Computed values

DFT-r2SCAN run on Pd3PtAg2 (P2_1/m) finished: states at the Fermi level per eV per atom of its element (Pd 4d) = 1.25, states at the Fermi level per eV per atom of its element (Pt 5d) = 1.16, states at the Fermi level per eV per atom of its element (Ag 4d) = 0.078
DFT-r2SCAN run on LaCo6Si4 (P-6m2) finished: states at the Fermi level per eV per atom of its element (La 5d) = 0.31, states at the Fermi level per eV per atom of its element (La 4f) = 0.044, states at the Fermi level per eV per atom of its element (Co 3d) = 0.52, states at the Fermi level per eV per atom of its element (Si 3p) = 0.13